{"formula": "monoclinic Gd3ONSe2", "sg": "No. 12", "case": "interchange of one N atom and one O atom, charge: 0", "xc": "r²SCAN", "energy required to interchange two atoms on nearby lattice sites [eV]": 0.32}